Computed values

HSE06+D3(BJ) predicts that ordered Al2Se1.5S1.5 in Cm (uniaxial strain ∥ [001]: +0.5%) has a lowest zone-center optical phonon frequency (negative if imaginary) of 55.64 1/cm. SOGGA gives In4AsPSb2 in I-4 (uniaxial strain ∥ [001]: +2%) a lowest zone-center optical phonon frequency (negative if imaginary) of 41.92 1/cm.